Simulation summary

Compound  Symmetry  System  Functional  Remark  Result
AsP2  C2/m  -  r2SCAN+rVV10  -  computed monolayer bandgap E_g 0.00 eV
CsKS  P4/nmm  -  DFT-r2SCAN  -  E_f -1.25 eV/atom
P-4m2 InGaAs2(100) [zincblende (110)] on top of P63/mmc BN(0001)  -  -  r2SCAN+rVV10  -  ideal work of separation (W_sep) 0.25 J/m^2; shortest interatomic distance across the interface 3.41 angstrom; dipole potential step across the interface 0.26 eV
C4 Si3 Ta1  #160  -  GFN1-xTB (tight binding)  -  D(E) averaged from about 0.2 eV below to about 0.2 eV above E_F 0.407 states/eV per atom
Hf1 O5 Sr1 V1  #15  -  r2SCAN+U  -  abs(C_Q) for Hf 3006 MHz; position of the highest-frequency peak in the hafnium NQR spectrum 644 MHz; V_zz(V) -4.81 ×10²¹ V/m²; (V_xx − V_yy)/V_zz at the V site 0.03; abs(C_Q) for V 6.04 MHz; position of the highest-frequency peak in the vanadium NQR spectrum 1.29 MHz
B2 S4 Sr1  #14  B-on-S antisite, crystallographic site 4e at (0.47, 0.2, 0.06), synthesis conditions most favoring the defect  r2SCAN with HSE06 band edges  further charges may be stable  charge-state +3 formation energy (E_F at the VB maximum) 0.80 eV; charge-state +2 formation energy (E_F at the VB maximum) 0.92 eV; charge-state +1 formation energy (E_F at the VB maximum) 1.31 eV; charge-state 0 formation energy (E_F at the VB maximum) 3.67 eV; charge-state -1 formation energy (E_F at the VB maximum) 5.80 eV; charge-state -2 formation energy (E_F at the VB maximum) 8.61 eV
Cu1 Np1 S4 Ti1  #74  -  DFT-r2SCAN  -  nearest-neighbour Cu–S distance 2.31 angstrom; nearest-neighbour Ti–S distance 2.45 angstrom; nearest-neighbour Np–S distance 2.70 angstrom
O4 Se1 Sr1  #88  (001) in-plane biaxial strain of -2.25%  r2SCAN+D4  -  static relative permittivity 9.2
O6 Ru1 Sc1 Sr1  #149  temp. 300 K  DFT-r2SCAN  metallic, and in good metals electrons carry most of the heat; the lattice part leaves out scattering by electrons, so may be too high  phononic part of the thermal conductivity 2.3 W/mK; isotopically pure lattice thermal conductivity 2.3 W/mK; κ_lat (grain size 100 nm) 1.9 W/mK; lattice contribution to the thermal diffusivity 0.99 mm²/s; constant-volume volumetric heat capacity ρc_v 2.29 MJ/(m³ K); anharmonic phonon line width in % of frequency (heat-capacity-weighted average) 3.9
Ag1 Al1 Zn4  #15  -  DFT-r2SCAN  -  elastic tensor component C46 2.3 GPa
Fm-3m CeO2(110) on top of Fm-3m PrN(100)  -  -  r2SCAN+rVV10  -  ideal work of separation (W_sep) 1.73 J/m^2; shortest interatomic distance across the interface 2.44 angstrom; dipole potential step across the interface 0.165 eV
Ca3 In1 O1  #221  -  DFT-r2SCAN  -  magnetic moment on the indium atom 0.11 Bohr magnetons